| compound | symmetry | case | functional | result |
|---|---|---|---|---|
| trigonal KCu3SSe | P3m1 | - | PET-OMAD-S (machine-learned potential) | E_form -0.4 eV/atom |
| orthorhombic Sc2TiN3 | Immm | - | PET-OMAD-S (machine-learned potential) | mean atomic volume 10 Å³/atom |
| rhombohedral C4F6 | R-3m | at a pressure of 1.5 GPa | HSE06+BSE | exciton binding energy (lowest direct state) 4.562 eV; energy of the lowest optically active exciton 6.252 eV; refractive index n at 589 nm with electron-hole interaction 1.517 |
| tetragonal Cs3RbTe2 | P-4m2 | (001)-plane biaxial strain: +0.75% | r2SCAN meta-GGA | E_strained − E_unstrained 0.367 meV per atom; half-trace of the in-plane stress tensor (compression negative) 0.135 GPa |
| tetragonal YLuPAsO8 | I-4m2 | - | HSE06 hybrid DFT | calculated bandgap 6.4 eV |
| monoclinic Be2Ge2AsP3 | C2 | - | r2SCAN meta-GGA | average linear thermal expansion coefficient at 100 K 1.1 ppm/K; average linear thermal expansion coefficient at 200 K 3.8 ppm/K; average linear thermal expansion coefficient at 300 K 5.4 ppm/K; average linear thermal expansion coefficient at 400 K 6.2 ppm/K; average linear thermal expansion coefficient at 500 K 6.7 ppm/K; average linear thermal expansion coefficient at 700 K 7.1 ppm/K |
| orthorhombic C5H4Cl2N2O | Pna21 | - | r2SCAN+rVV10 | avg. Bader charge (C) 0.75 e; avg. Bader charge (H) 0.08 e; avg. Bader charge (O) -1.17 e; avg. Bader charge (N) -1.28 e; avg. Bader charge (Cl) -0.17 e |
| CaY4Pd5 | P4/mmm | - | r2SCAN meta-GGA | real dielectric function ε_1(633 nm) -7.7; imaginary relative permittivity (2nk) at 633 nm 8.8 |